Computed values

Mg1 Se2 Zn1 (#33), Ni(Mg) by r²SCAN+rVV10 with HSE06 band edges (remark: further charges may be stable) → ZPL (h⁺ capture at q = -1) 2.24 eV, relaxation energy E_rel (hole capture, initial charge -1) 0.21 eV, average phonon energy for hole capture in charge state -1 27 meV, lower-bound estimate of the Huang–Rhys parameter S for hole trapping in charge state -1 7.9, classical energy barrier for hole capture by multiphonon emission at charge -1 4.82 eV, free-to-bound emission peak (radiative hole capture, initial q = -1) 2.03 eV
PtTeS/WSTe van der Waals heterostructure by r²SCAN+rVV10 (remark: unreliable, as it has next to no gap) → adhesion energy 19.4 meV Å⁻², interlayer distance 3.49 Å